First-principles data

At the DFT-r2SCAN level, Sr₂Pd₄Sn₃Ge [P-4m2] shows an absorption cross section per unit volume of a small sphere in water from 400 to 700 nm of 39 μm²/μm³ and an absorption cross section per unit volume of a small sphere in water from 700 to 1350 nm of 3.7 μm²/μm³.

According to DFT-r2SCAN, YNi₄As₂ [P4₂/mnm] has an enthalpy of formation of -0.65 eV atom⁻¹.

According to DFT-PBEsol, wurtzite cadmium selenide [P6₃mc] (remark: doubtful) has a lattice thermal conductivity κ⊥ (normal to c) at 300 K of 7.533 W m⁻¹ K⁻¹. In experiments on it, the thermal conductivity is 6.2 W/(m K) (hexagonal, point group 6mm, single crystal, in the basal plane, 293 K).

At the DFT-r2SCAN level, IrGa on GaSb(001) shows a specific interface energy γi of 0.54 J/m².